When VPdS2 in P-6m2, no. 187 is calculated with r²SCAN, the cell volume is 63.72 Å³, the number of formula units Z is 1 and the volume per atom is 15.93 Å³.
When Li5InB3 in C2/m, no. 12 is calculated with r²SCAN, the cell volume (36 atoms) is 499.7 Å³ and the volume per atom is 13.88 Å³.
We ran r²SCAN on orthorhombic PdGe and found that its cell volume (Z = 4) is 129.1 Å³.
When CuAu-I ordered InGaAs2 is calculated with GGA-PBE, the cell volume is 106.5 Å³ and the number of atoms in the cell is 4.
When Na3LaSb2 in P21/m is calculated with r2SCAN+rVV10, the cell volume is 359.2 Å³, the number of formula units Z is 2 and the volume per atom is 29.93 Å³.
When V2Ta4C3N3 in P3m1 is calculated with r2SCAN+rVV10, the cell volume is 124.2 Å³ and the number of atoms in the cell is 12.
When Sn4S3Se in C2/m, no. 12 is calculated with AM05, the cell volume is 389.8 Å³ and the number of atoms in the cell is 16.
We ran HSE on Mg2SeTe in P3m1, no. 156 and found that its cell volume is 119.6 Å³ and its number of formula units Z is 1.
We ran vdW-DF3-opt1 on Hf2S2SeTe in P3m1, no. 156 and found that its cell volume is 145.0 Å³ and its number of atoms in the cell is 6.
When Ag2Ga2S3Te in P3m1, no. 156 is calculated with r2SCAN+D3(BJ), the cell volume is 188.6 Å³, the number of formula units Z is 1 and the volume per atom is 23.57 Å³.
When Ba2NiIrO6 in P3m1, no. 156 is calculated with r2SCAN+U, the cell volume is 1070 Å³ and the number of atoms in the cell is 80.
We ran PET-OMat-S+D3(BJ) (machine-learned potential) on CSe2 in P42/mnm and found that its cell volume is 179.7 Å³ and its number of formula units Z is 2.
When Rb2PuBr6 in Fm-3m, no. 225 is calculated with r2SCAN+U, the cell volume (36 atoms) is 1326 Å³ and the volume per atom is 36.84 Å³.
We ran PET-MAD-S 1.6 (machine-learned potential) on V4AlGa5 in P1 and found that its cell volume is 142.5 Å³ and its number of formula units Z is 1.
When Mg3MoN4 in Cmcm, no. 63 is calculated with r²SCAN, the cell volume (Z = 4) is 426.2 Å³ and the volume per atom is 13.32 Å³.
When InGaAlP3 in Imm2, no. 44 is calculated with GGA-PBEsol, the cell volume (12 atoms) is 262.5 Å³ and the volume per atom is 21.88 Å³.
We ran r²SCAN on Sr2IrB in P-3m1, no. 164 and found that its cell volume (4 atoms) is 93.56 Å³ and its volume per atom is 23.39 Å³.
We ran HSE on RbAgZnS2 in Cmme, no. 67 and found that its cell volume (Z = 4) is 522.2 Å³.
We ran MACE-MPA-0 (machine-learned potential) on rocksalt AgBr and found that its cell volume (Z = 4) is 200.4 Å³.
We ran WC on Sr2YRuO6 in C2/m, no. 12 and found that its cell volume (20 atoms) is 270.7 Å³.
We ran LDA on langbeinite-type Tl2Cd2(SO4)3 and found that its cell volume is 1063 Å³ and its number of atoms in the cell is 76.
We ran GGA-PBE on Fe5CoP2 in C2 and found that its cell volume is 356.2 Å³ and its number of formula units Z is 4.
When SrY4Se5 in R-3m, no. 166 is calculated with r²SCAN, the cell volume (hexagonal axes) is 751.0 Å³, the number of formula units Z is 3 and the volume per atom is 25.03 Å³.
We ran GGA-PBE on Nb2CoNi in Pmmm, no. 47 and found that its cell volume is 56.69 Å³ and its number of formula units Z is 1.